Calculated properties

## Ga2NP [R3m]
MACE-MPA-0 (machine-learned potential) results
unit cell volume (hexagonal axes, 12 atoms): 194.4 Å³

## orthorhombic ordered Ba0.5Sr0.5SnSe3 [Amm2]
LDA results
unit cell volume: 522.6 Å³
number of atoms in the cell: 20

## monoclinic SrPbO2 [C2/c]
r2SCAN results
unit cell volume (16 atoms): 284.8 Å³
volume per atom: 17.80 Å³

## orthorhombic MoPd2 [Immm]
EAM (force field) results
unit cell volume: 95.06 Å³
number of atoms in the cell: 6

## tetragonal BaPtSn2Si [I4mm]
PET-OMat-S (machine-learned potential) results
unit cell volume: 249.1 Å³
number of atoms in the cell: 10

## tetragonal Zr8NiPdGa2 [P422]
PBEsol results
unit cell volume (12 atoms): 230.7 Å³

## monoclinic Sr2SiS4 [P21/m]
r2SCAN results
unit cell volume (Z = 2): 344.8 Å³

## Fe3NiC4 [Cm]
PBE results
unit cell volume (16 atoms): 131.8 Å³
volume per atom: 8.240 Å³

## cubic Tl7Ag36Te22 [Fm-3m]
r2SCAN+rVV10 results
unit cell volume (260 atoms): 6440 Å³

## hexagonal Pd2Ge [P-62m]
PBEsol results
unit cell volume: 132.3 Å³
number of formula units Z: 3

## rhombohedral Mg2Cd2ZnTe5 [R3m]
PBEsol results
unit cell volume (hexagonal axes): 976.9 Å³
number of formula units Z: 3
volume per atom: 32.56 Å³

## tetragonal ordered HfSi1.5Ge2.5 [I-4m2]
PET-MAD-S 1.6 (machine-learned potential) results
unit cell volume (20 atoms): 483.5 Å³

## hexagonal AcCl3 [P63/m]
r2SCAN+rVV10 results
unit cell volume (8 atoms): 228.6 Å³

## triclinic IrS2 [P-1]
r2SCAN+rVV10 results
unit cell volume: 106.4 Å³
number of atoms in the cell: 6
volume per atom: 17.73 Å³

## orthorhombic InGa3AsPSb2 [I212121]
PET-OMat-S (machine-learned potential) results
unit cell volume: 879.4 Å³
number of formula units Z: 4

## Ba2ZrMnO6 [P4/mmm]
SevenNet-l3i5 (machine-learned potential) results
remark: not the ground state
unit cell volume (10 atoms): 140.3 Å³